First-principles data

## K2FeIO6 [R-3m]
DFT (r2SCAN) results
maximum local magnetic moment: 3.89 Bohr magnetons
net magnetization: 0.00 T
min(E_non-FM) − EFM: -77 meV per magnetic atom

## FeSb2O6 [P42/mnm]
DFT (PBE) results
maximum local magnetic moment: 3.51 Bohr magnetons
net magnetization: 0.45 T
magnitude of the spin polarization at the Fermi level: 82 %
min(E_non-FM) − EFM: 3 meV per magnetic atom